Calculated properties

| Crystal | Space group | System | Theory | Remark | Result |
|---|---|---|---|---|---|
| AgHg2AlTe4 | I-42m | (110) surface, ending in AgAlTe2 over Te, from the bulk band edges | r2SCAN+rVV10 | - | surface electron affinity (EA) 4.7 eV |
| Sb4O2S3 | P-1 | - | HSE06 | - | calculated band gap Eg 1.2 eV |
| BaAg2MgV2O8 | P-3 | - | r2SCAN shifted to the HSE06 gap | - | refractive index at 589 nm (E ⊥ c) 2.11; refractive index nc at 589 nm 2.16 |
| amorphous As9Se51Te40 | - | - | r2SCAN+rVV10 | a learned potential made the glass; its conductivities tend to be high | Cahill–Pohl κ_min at 300 K 0.23 W m⁻¹ K⁻¹; glass-limit thermal conductivity from Cahill's formula for T ≫ ΘD 0.24 W m⁻¹ K⁻¹; longitudinal elastic wave speed 2.09 km/s; transverse acoustic velocity 1.11 km/s |
| LaTiAs | P4/nmm | - | PBEsol | - | calculated band gap Eg 0.0 eV |
| orthorhombic SiSe2 | Ibam | substitutional Cd impurity at the Si site (Cd_Si), 1 in 12 | r2SCAN+D3(BJ) | - | a 5.695 Å; lattice constant b 9.955 Å; c lattice constant 5.928 Å; average of the 4 shortest interatomic distances from the doping site 2.629 Å; relative change in volume per atom -0.106 % |
| WPd9Cu2 | P4/mmm | - | r2SCAN | - | CIELAB lightness L* 84; CIELAB a* 2; b* (CIELAB color) 3; C* (CIELAB color) 3 |
| RuPSe | P21/c | - | r2SCAN shifted to the HSE06 gap | - | long-wavelength index of refraction 4.06; ε_inf 16.4; real refractive index (589 nm) 4.50; Δn (long-wavelength limit) 0.099; double refraction for 589 nm light 1.150; photon energy at which the direct absorption coefficient reaches 1 μm⁻¹ 1.56 eV |